DFT results

According to rVV10, MgRhPtAl (F-43m) has a conventional cell volume of 236.5 Å³ and a number of atoms in the cell of 16.
According to r2SCANh, Ag2HgGeTeS3 (#1) has a conventional cell volume of 200.5 Å³ and a number of formula units Z of 1.
At the DFT (PBE) level, CaRu2TiO6 (#155) shows a conventional cell volume (hexagonal axes) of 332.9 Å³ and a number of atoms in the cell of 30.
At the PET-OMat-S (machine-learned potential) level, Zr4CuP (#124) shows a conventional cell volume of 226.7 Å³ and a number of formula units Z of 2.
At the HSE06+D3 level, 1T-tin(IV) selenide (#164) shows a conventional cell volume (Z = 1) of 73.95 Å³.
At the r2SCAN meta-GGA level, NaBC5 (#6) shows a conventional cell volume of 154.1 Å³ and a number of atoms in the cell of 14.
At the HSEsol level, Ta3W3Mo2 (#35) shows a conventional cell volume of 257.8 Å³ and a number of atoms in the cell of 16.
According to DFT (PBE), HfZr2NbO8 (#25) has a conventional cell volume (12 atoms) of 135.7 Å³.
At the rev-vdW-DF2 level, ordered Sn0.2Ge0.8S0.2Se0.8 (#12) shows a conventional cell volume of 472.5 Å³, a number of atoms in the cell of 20 and a volume per atom of 23.62 Å³.
According to DFT (PBEsol), SnTiS4 (#115) has a conventional cell volume (6 atoms) of 118.0 Å³.
According to DFT (PBEsol), LiNbO3 (LN) (#99) has a conventional cell volume of 62.15 Å³, a number of formula units Z of 1 and a volume per atom of 12.43 Å³.
At the MACE-MPA-0 (machine-learned potential) level, InGa3SbAs3 (#6) shows a conventional cell volume of 214.0 Å³ and a number of formula units Z of 1.
According to CHGNet 0.3.0 (machine-learned potential), Co3V2O8 (cobalt orthovanadate) (#2) has a conventional cell volume (Z = 1) of 167.9 Å³.
At the vdW-DF-C09 level, Cd2GeO4 (cadmium orthogermanate) (#139) shows a conventional cell volume of 163.7 Å³, a number of atoms in the cell of 14 and a volume per atom of 11.70 Å³.
At the r2SCAN meta-GGA level, Ir4ZnGa3 (#123) shows a conventional cell volume of 110.0 Å³ and a number of atoms in the cell of 8.
According to HSE06 hybrid DFT, InAuSn (#216) has a conventional cell volume of 293.6 Å³ and a number of formula units Z of 4.